PtRuCaSi2 (I-4m2, No. 119)
functional: DFT (PBEsol)
remark: without LO-TO splitting
highest-frequency Γ mode without LO–TO splitting: 440 1/cm

monolayer WSSe (Se side down) on Cu(100)
functional: r2SCAN+rVV10 with HSE06 band edges
remark: this method failed a lab check: a barrier's change between two contacts, against spectra
Ec − EF at the interface: 0.849 eV
EF − Ev at the interface: 1.08 eV

SrZnAs2O7 (P21/c)
functional: DFT (r2SCAN)
cell volume per atom: 13.8 Å^3/atom

CuHf2N (Cmcm, No. 63)
functional: DFT (r2SCAN)
bulk modulus: 181 GPa

Ca2SrS3 (Immm, No. 71)
functional: DFT (r2SCAN)
average self-force constant of Sr: 101 N/m
average self-force constant of Ca: 80 N/m
average self-force constant of S: 88 N/m

IrSrP (P2_13, No. 198)
functional: DFT (r2SCAN)
cell volume per atom: 21.2 Å^3/atom

CaHfP2O8 (P-3m1, No. 164)
functional: DFT (r2SCAN)
electron band mass: 0.72 m0

RbCs4Br5 (I4/mmm, No. 139)
functional: r2SCAN+rVV10
zz component of the Rb electric-field-gradient tensor in its principal axis system: -1.18 ×10²¹ V/m²
η of the EFG at Rb: 0.00
Rb quadrupolar coupling constant CQ (absolute value): 3.81 MHz
highest pure quadrupole resonance frequency of rubidium: 1.90 MHz

Au6Rb2SiGe (R3m, No. 160)
functional: hybrid DFT (HSE06)
heat of formation: -0.22 eV per atom

W5Ta (Cmmm, No. 65)
functional: DFT (r2SCAN)
absorption cross section per particle volume (C_abs/V) for a small sphere immersed in water, 400 to 700 nm: 11 μm²/μm³
absorption cross section per particle volume (C_abs/V) for a small sphere immersed in water, 700 to 1350 nm: 4.4 μm²/μm³

AlAu2Ca (P6_3/mmc, No. 194)
functional: DFT (r2SCAN)
heat of formation: -0.70 eV per atom

NaYbFeO3 (C2/m)
functional: r2SCAN+U
zz component of the Na electric-field-gradient tensor in its principal axis system: 0.42 ×10²¹ V/m²
η of the EFG at Na: 0.38
Na quadrupolar coupling constant CQ (absolute value): 1.05 MHz
highest pure quadrupole resonance frequency of sodium: 0.536 MHz
zz component of the Fe electric-field-gradient tensor in its principal axis system: 9.97 ×10²¹ V/m²
η of the EFG at Fe: 0.33

cubic ZrRh3(100)/tetragonal Cu2ZnGeSe4(001)
functional: r2SCAN+rVV10 with HSE06 band edges
remark: this method failed a lab check: a barrier's change between two metals on one substrate
Ec − EF at the interface: 0.34 eV
EF − Ev at the interface: 0.45 eV

low albite (AlNaSi3O8), at T = 300 K
functional: DFT (r2SCAN)
b-direction phonon thermal conductivity kph: 2.0 W/m-K
LTC along the c-axis: 1.9 W/m-K
experiment: thermal conductivity = 2.31 W/(m K) (albite, 298 K, natural mineral, Ab99An1), thermal conductivity = 2.3 W/(m K) (albite)

Mg2CrNb2O8 (C2/c)
functional: r2SCAN+U
Cr quadrupolar coupling constant CQ (absolute value): 24.7 MHz
highest pure quadrupole resonance frequency of chromium: 12.3 MHz
zz component of the Nb electric-field-gradient tensor in its principal axis system: 6.89 ×10²¹ V/m²
η of the EFG at Nb: 0.26
Nb quadrupolar coupling constant CQ (absolute value): 53.3 MHz
highest pure quadrupole resonance frequency of niobium: 8.84 MHz

Ga4CdAs4S (R3m, No. 160), (11-26)-oriented surface
functional: r2SCAN+rVV10
remark: may be polar
surface formation energy: 1.03 J m-2